{"formula": "Sn₂GeSi₅", "sg": "P3m1", "xc": "DFT (PBEsol)", "G_H [GPa]": 40.46, "aggregate Young's modulus Y (VRH) [GPa]": 101.9, "elastic stiffness coefficient c11 [GPa]": 124.4, "elastic stiffness coefficient c12 [GPa]": 50.70, "elastic stiffness coefficient c13 [GPa]": 31.00, "elastic stiffness coefficient c33 [GPa]": 163.7}
{"formula": "VCsCl₆", "sg": "F4̄3m", "xc": "DFT (r2SCAN)", "G_H [GPa]": 2.35, "aggregate Young's modulus Y (VRH) [GPa]": 6.30, "elastic stiffness coefficient c11 [GPa]": 8.50, "elastic stiffness coefficient c12 [GPa]": 5.71, "elastic stiffness coefficient c44 [GPa]": 3.32}
{"formula": "Co₃NiSi₄", "sg": "R3", "xc": "PET-OMAD-S (machine-learned potential)", "G_H [GPa]": 109.5, "aggregate Young's modulus Y (VRH) [GPa]": 282.2, "elastic stiffness coefficient c11 [GPa]": 377.1, "elastic stiffness coefficient c12 [GPa]": 145.5, "elastic stiffness coefficient c13 [GPa]": 146.3, "elastic stiffness coefficient c33 [GPa]": 369.3}
{"formula": "RhCaSi", "sg": "P4/nmm", "xc": "MACE-MPA-0 (machine-learned potential)", "G_H [GPa]": 41.15, "aggregate Young's modulus Y (VRH) [GPa]": 104.7, "elastic stiffness coefficient c11 [GPa]": 149.2, "elastic stiffness coefficient c12 [GPa]": 56.08, "elastic stiffness coefficient c13 [GPa]": 53.15, "elastic stiffness coefficient c33 [GPa]": 88.61}
{"formula": "NpSi3", "sg": "P4/mmm", "xc": "MACE-MPA-0 (machine-learned potential)", "G_H [GPa]": 87.61, "aggregate Young's modulus Y (VRH) [GPa]": 213.2, "Poisson's ratio (Hill)": 0.217, "longitudinal wave velocity of the polycrystalline aggregate [km s⁻¹]": 5.428, "shear sound speed (polycrystalline) [km s⁻¹]": 3.263, "Debye temperature from elastic constants [K]": 424.6}
{"formula": "ScNaCs₂Cl₆ double perovskite", "case": "on the lattice of Cs2NaTbCl6", "xc": "PBEsol+U+D3(BJ)", "G_H [GPa]": 11.10, "aggregate Young's modulus Y (VRH) [GPa]": 27.18, "elastic stiffness coefficient c11 [GPa]": 34.47, "elastic stiffness coefficient c12 [GPa]": 7.46, "elastic stiffness coefficient c44 [GPa]": 9.73}
{"formula": "Al₄RhMo₃", "sg": "Cmmm", "xc": "PET-OMat-S (machine-learned potential)", "G_H [GPa]": 63.34, "aggregate Young's modulus Y (VRH) [GPa]": 169.2, "Poisson's ratio (Hill)": 0.335, "longitudinal wave velocity of the polycrystalline aggregate [km s⁻¹]": 6.077, "shear sound speed (polycrystalline) [km s⁻¹]": 3.026, "Debye temperature from elastic constants [K]": 410.2}
{"formula": "SrAgIBr5", "sg": "P1", "xc": "PET-OMAD-S (machine-learned potential)", "G_H [GPa]": 4.71, "aggregate Young's modulus Y (VRH) [GPa]": 12.31, "ω_max(Γ) of the simulation cell [cm⁻¹]": 206.9, "excess enthalpy over a mechanical mixture of P1̄ SrAgBr₆ and P1̄ SrAgI₆ [meV/atom]": 20.52, "Poisson's ratio (Hill)": 0.306, "longitudinal wave velocity of the polycrystalline aggregate [km s⁻¹]": 2.026}
{"formula": "Ta₅Te₄", "sg": "I4/m", "xc": "MACE-MPA-0 (machine-learned potential)", "G_H [GPa]": 25.43, "aggregate Young's modulus Y (VRH) [GPa]": 55.19, "elastic stiffness coefficient c11 [GPa]": 51.83, "elastic stiffness coefficient c12 [GPa]": 40.41, "elastic stiffness coefficient c13 [GPa]": -4.77, "elastic stiffness coefficient c33 [GPa]": 46.62}
{"formula": "RbNa2SbO4", "sg": "I-42m", "xc": "DFT (PBEsol)", "G_H [GPa]": 18.35, "aggregate Young's modulus Y (VRH) [GPa]": 47.55, "elastic stiffness coefficient c11 [GPa]": 88.87, "elastic stiffness coefficient c12 [GPa]": 27.90, "elastic stiffness coefficient c13 [GPa]": 26.47}
{"formula": "CdAu₂SiSe₄", "sg": "Pmn2₁", "xc": "MACE-MPA-0+D3(BJ) (machine-learned potential)", "G_H [GPa]": 10.82, "aggregate Young's modulus Y (VRH) [GPa]": 29.41, "Poisson's ratio (Hill)": 0.360, "longitudinal wave velocity of the polycrystalline aggregate [km s⁻¹]": 2.619, "shear sound speed (polycrystalline) [km s⁻¹]": 1.226, "Debye temperature from elastic constants [K]": 141.4}
{"formula": "CuTa₆C₃S₆", "sg": "C2/m", "xc": "MACE-MPA-0 (machine-learned potential)", "G_H [GPa]": 53.52, "aggregate Young's modulus Y (VRH) [GPa]": 135.0, "Poisson's ratio (Hill)": 0.261, "longitudinal wave velocity of the polycrystalline aggregate [km s⁻¹]": 4.220, "shear sound speed (polycrystalline) [km s⁻¹]": 2.400, "Debye temperature from elastic constants [K]": 319.3}
{"formula": "FeSr₂O₃H", "sg": "Immm", "xc": "SevenNet-l3i5 (machine-learned potential)", "G_H [GPa]": 56.89, "aggregate Young's modulus Y (VRH) [GPa]": 147.2, "Poisson's ratio (Hill)": 0.293, "longitudinal wave velocity of the polycrystalline aggregate [km s⁻¹]": 6.281, "shear sound speed (polycrystalline) [km s⁻¹]": 3.396, "Debye temperature from elastic constants [K]": 474.3}
{"formula": "Zn₂Cu₄SiGeSe₈", "sg": "Amm2", "xc": "PET-OMAD-S+D3(BJ) (machine-learned potential)", "G_H [GPa]": 27.21, "aggregate Young's modulus Y (VRH) [GPa]": 72.95, "ω_max(Γ) of the simulation cell [cm⁻¹]": 408.8, "excess enthalpy over a mechanical mixture of I4̄2m Cu₂ZnGeSe₄ and I4̄2m Cu₂ZnSiSe₄ [meV/atom]": 0.929, "Poisson's ratio (Hill)": 0.341, "longitudinal wave velocity of the polycrystalline aggregate [km s⁻¹]": 4.446}
{"formula": "Mg4SSe2Te", "sg": "Pmm2", "xc": "DFT (LDA)", "G_H [GPa]": 14.83, "aggregate Young's modulus Y (VRH) [GPa]": 40.48, "Poisson's ratio (Hill)": 0.364, "longitudinal wave velocity of the polycrystalline aggregate [km s⁻¹]": 4.590, "shear sound speed (polycrystalline) [km s⁻¹]": 2.119}
{"formula": "Ag7Al3", "sg": "C2/m", "xc": "SevenNet-l3i5 (machine-learned potential)", "G_H [GPa]": 14.47, "aggregate Young's modulus Y (VRH) [GPa]": 41.21, "Poisson's ratio (Hill)": 0.424, "longitudinal wave velocity of the polycrystalline aggregate [km s⁻¹]": 3.682, "shear sound speed (polycrystalline) [km s⁻¹]": 1.339, "Debye temperature from elastic constants [K]": 175.4}
{"formula": "Na3BrI2", "sg": "Imm2", "xc": "DFT (PBEsol)", "G_H [GPa]": 1.34, "aggregate Young's modulus Y (VRH) [GPa]": 3.87, "Poisson's ratio (Hill)": 0.447, "longitudinal wave velocity of the polycrystalline aggregate [km s⁻¹]": 2.256, "shear sound speed (polycrystalline) [km s⁻¹]": 0.699}
{"formula": "AgAu3In8", "sg": "P422", "xc": "PET-OMat-S (machine-learned potential)", "G_H [GPa]": 7.97, "aggregate Young's modulus Y (VRH) [GPa]": 22.84, "ω_max(Γ) of the simulation cell [cm⁻¹]": 128.6, "excess enthalpy over a mechanical mixture of I4/mcm AgIn₂ and I4/mcm AuIn₂ [meV/atom]": -1.730, "Poisson's ratio (Hill)": 0.432, "longitudinal wave velocity of the polycrystalline aggregate [km s⁻¹]": 2.644}
{"formula": "CuZr₂Ti", "sg": "P4mm", "xc": "PET-MAD-S 1.6 (machine-learned potential)", "G_H [GPa]": 34.95, "aggregate Young's modulus Y (VRH) [GPa]": 93.54, "elastic stiffness coefficient c11 [GPa]": 141.0, "elastic stiffness coefficient c12 [GPa]": 67.44, "elastic stiffness coefficient c13 [GPa]": 82.57, "elastic stiffness coefficient c33 [GPa]": 120.4}
{"formula": "Nb₃Ta₄N₇", "sg": "P6̄m2", "xc": "MACE-MPA-0 (machine-learned potential)", "G_H [GPa]": 173.3, "aggregate Young's modulus Y (VRH) [GPa]": 454.6, "elastic stiffness coefficient c11 [GPa]": 672.6, "elastic stiffness coefficient c12 [GPa]": 278.7, "elastic stiffness coefficient c13 [GPa]": 232.7, "elastic stiffness coefficient c33 [GPa]": 788.0}
{"formula": "BiInRb₂Br₆", "sg": "R3", "xc": "PET-MAD-S 1.6 (machine-learned potential)", "G_H [GPa]": 5.66, "aggregate Young's modulus Y (VRH) [GPa]": 14.97, "elastic stiffness coefficient c11 [GPa]": 23.11, "elastic stiffness coefficient c12 [GPa]": 13.18, "elastic stiffness coefficient c13 [GPa]": 10.42, "elastic stiffness coefficient c33 [GPa]": 15.82}
{"formula": "Au₄TeSe", "sg": "P4mm", "xc": "rVV10", "G_H [GPa]": 11.71, "aggregate Young's modulus Y (VRH) [GPa]": 31.17, "elastic stiffness coefficient c11 [GPa]": 67.35, "elastic stiffness coefficient c12 [GPa]": 27.83, "elastic stiffness coefficient c13 [GPa]": 18.93, "elastic stiffness coefficient c33 [GPa]": 32.46}
{"formula": "CdBeSe₂", "sg": "I4̄2d", "xc": "PET-OMAD-S (machine-learned potential)", "G_H [GPa]": 28.01, "aggregate Young's modulus Y (VRH) [GPa]": 73.04, "elastic stiffness coefficient c11 [GPa]": 92.54, "elastic stiffness coefficient c12 [GPa]": 51.28, "elastic stiffness coefficient c13 [GPa]": 49.69, "elastic stiffness coefficient c33 [GPa]": 75.90}
{"formula": "C4F12P2", "sg": "P-1", "xc": "rVV10", "G_H [GPa]": 5.44, "aggregate Young's modulus Y (VRH) [GPa]": 14.18, "Poisson's ratio (Hill)": 0.303}
{"formula": "Al₆NiRuTi₄", "sg": "Imm2", "xc": "MACE-MPA-0 (machine-learned potential)", "G_H [GPa]": 64.85, "aggregate Young's modulus Y (VRH) [GPa]": 168.2, "Poisson's ratio (Hill)": 0.297, "longitudinal wave velocity of the polycrystalline aggregate [km s⁻¹]": 6.897, "shear sound speed (polycrystalline) [km s⁻¹]": 3.708, "Debye temperature from elastic constants [K]": 499.2}
{"formula": "RhIrCr₆", "sg": "Pm3̄", "xc": "PET-OMat-S (machine-learned potential)", "G_H [GPa]": 90.10, "aggregate Young's modulus Y (VRH) [GPa]": 238.7, "elastic stiffness coefficient c11 [GPa]": 392.5, "elastic stiffness coefficient c12 [GPa]": 144.2, "elastic stiffness coefficient c44 [GPa]": 72.53, "Poisson's ratio (Hill)": 0.325}
{"formula": "Ba2HfPdO6", "sg": "Fm-3m", "xc": "DFT (r2SCAN)", "G_H [GPa]": 103.9, "aggregate Young's modulus Y (VRH) [GPa]": 258.9, "elastic stiffness coefficient c11 [GPa]": 336.5, "elastic stiffness coefficient c12 [GPa]": 86.39, "elastic stiffness coefficient c44 [GPa]": 91.80}
{"formula": "Hg₂SeS", "sg": "P1", "xc": "MACE-MPA-0+D3(BJ) (machine-learned potential)", "G_H [GPa]": 13.71, "aggregate Young's modulus Y (VRH) [GPa]": 35.18, "ω_max(Γ) of the simulation cell [cm⁻¹]": 311.1, "excess enthalpy over a mechanical mixture of P3221 HgSe and P3221 HgS [meV/atom]": 2.173, "Poisson's ratio (Hill)": 0.283, "longitudinal wave velocity of the polycrystalline aggregate [km s⁻¹]": 2.313}
{"formula": "BaSrScTiO6", "sg": "F-43m", "xc": "SevenNet-0 (machine-learned potential)", "G_H [GPa]": 69.26, "aggregate Young's modulus Y (VRH) [GPa]": 179.4, "elastic stiffness coefficient c11 [GPa]": 251.9, "elastic stiffness coefficient c12 [GPa]": 93.22, "elastic stiffness coefficient c44 [GPa]": 63.26, "Poisson's ratio (Hill)": 0.295}
{"formula": "In₄AsBi₃", "sg": "Pmm2", "xc": "SevenNet-l3i5 (machine-learned potential)", "G_H [GPa]": 11.48, "aggregate Young's modulus Y (VRH) [GPa]": 31.58, "ω_max(Γ) of the simulation cell [cm⁻¹]": 192.9, "Poisson's ratio (Hill)": 0.375, "longitudinal wave velocity of the polycrystalline aggregate [km s⁻¹]": 2.987, "shear sound speed (polycrystalline) [km s⁻¹]": 1.335}
{"formula": "Na₂CsOCl", "sg": "P4/mbm", "xc": "MACE-MPA-0 (machine-learned potential)", "G_H [GPa]": 13.97, "aggregate Young's modulus Y (VRH) [GPa]": 36.18, "elastic stiffness coefficient c11 [GPa]": 72.24, "elastic stiffness coefficient c12 [GPa]": 14.46, "elastic stiffness coefficient c13 [GPa]": 8.94, "elastic stiffness coefficient c33 [GPa]": 57.22}
{"formula": "TiLi₂Na₂O₄", "sg": "C2/m", "xc": "DFT (PBEsol)", "G_H [GPa]": 50.65, "aggregate Young's modulus Y (VRH) [GPa]": 125.4, "Poisson's ratio (Hill)": 0.237, "longitudinal wave velocity of the polycrystalline aggregate [km s⁻¹]": 7.117, "shear sound speed (polycrystalline) [km s⁻¹]": 4.176}